| Crystal | Space group | Theory | Remark | ΔEf [eV/atom] |
|---|---|---|---|---|
| ordered Mg0.2Hg0.8Se0.2Te0.8 | Imm2 | SOGGA | - | -0.24 |
| CuRu3Hf4 | Pmmm | r2SCAN meta-GGA | - | -0.66 |
| MoNbB2 | Amm2 | mBEEF | - | -0.61 |
| GaRh6Mn5 | Immm | r2SCAN meta-GGA | - | -0.51 |
| PbSr3Br6Cl2 | C2/m | r2SCAN+rVV10 | - | -2.14 |
| Sn4In3Te8 | C2/m | r2SCAN+rVV10 | - | -0.30 |
| ordered Cd0.25Zn0.25Hg0.5S0.25Te0.75 | Amm2 | HSE06 hybrid DFT | - | -0.44 |
| Zr5ScN4 | C2/m | r2SCAN meta-GGA | - | -1.60 |
| Bi3La5 | P6_3/mcm | r2SCAN+rVV10 | - | -1.01 |
| MoWTaTi | Pm | HSE06 hybrid DFT | doubtful: it includes the strain energy of another functional's geometry | -0.04 |
| MnCa2BaCl8 | P2/m | r2SCAN+U+rVV10 | - | -2.45 |
| AlZn2Sc3 | Cmmm | r2SCAN+rVV10 | - | -0.43 |